Task: estimate the r²SCAN result for monoclinic rubidium tantalate.
Answer: non-SOC r2SCAN band gap 4.12 eV

Q: What does r²SCAN with HSE06 band edges give for an O vacancy defect in Mg1 Na4 O6 Te1 (space group C2, No. 5) (4c site (0.23, 0.48, 0.3)) (remark: further charges may be stable)?
A: The number of unpaired spins in charge state +2 is 0.00, the number of unpaired spins in charge state +1 is 1 and the number of unpaired spins in charge state 0 is 0.00.